Calculated properties

Pb substituting for Cu (PbCu) in 2H β-CuCNS (1 in every 8 substituted) was studied in PBEsol, where its total spin magnetic moment of the cell equals 1 μ_B and its maximum local spin moment equals 0.145 μ_B.

ScSnF7 (space group P21/c) (at 300 K) was studied in r²SCAN, where its κ<sub>L</sub> along a equals 1.8 W/(m·K), its phonon thermal conductivity along b equals 2.1 W/(m·K) and its lattice thermal conductivity along the c axis equals 2.0 W/(m·K).

Gd(OH)S (space group P2<sub>1</sub>/m) was studied in HSE06, where its calculated band gap E<sub>g</sub> equals 3.72 eV.

Within r²SCAN, TiTa<sub>2</sub>Nb<sub>5</sub> (space group I4/mmm) is found to have an ε<sub>2</sub> at 0.5 eV excluding the intraband (Drude) term of 101, an ε<sub>2</sub> at 0.75 eV excluding the intraband (Drude) term of 36, an ε<sub>2</sub> at 1 eV excluding the intraband (Drude) term of 20, an ε<sub>2</sub> at 1.25 eV excluding the intraband (Drude) term of 15, an ε<sub>2</sub> at 1.5 eV excluding the intraband (Drude) term of 13 and an ε<sub>2</sub> at 2 eV excluding the intraband (Drude) term of 12.

Ca<sub>2</sub>PdAuAs<sub>2</sub> (space group P-6m2) was studied in r²SCAN, where its arsenic 4p occupation number per atom equals 4.4 and its E<sub>F</sub>-referenced center of mass of the occupied As 4p partial DOS equals -2.71 eV.

Within r²SCAN, MgIn<sub>12</sub>Sn<sub>3</sub> (space group P4/mmm) is found to have a C<sub>abs</sub>/V of a small sphere in water (400–700 nm) of 3.9 μm²/μm³ and a C<sub>abs</sub>/V of a small sphere in water (700–1350 nm) of 1.1 μm²/μm³.

Sn<sub>4</sub>AsTe<sub>7</sub> (space group P-3m1) was studied in r²SCAN+rVV10, where its compression modulus equals 35 GPa.

Within a dielectric-dependent hybrid + spin-orbit coupling, the interface of β-(Al<sub>x</sub>Ga<sub>1−x</sub>)<sub>2</sub>O<sub>3</sub> (x = 0.375) with β-(Al<sub>x</sub>Ga<sub>1−x</sub>)<sub>2</sub>O<sub>3</sub> (x = 0.75) on β-Al<sub>0.75</sub>Ga<sub>1.25</sub>O<sub>3</sub>(010) (remark: this method failed a lab check: barrier for holes) is found to have an E<sub>v</sub>(β-Al<sub>0.75</sub>Ga<sub>1.25</sub>O<sub>3</sub>) - E<sub>v</sub>(β-Al<sub>1.5</sub>Ga<sub>0.5</sub>O<sub>3</sub>) of 0.157 eV.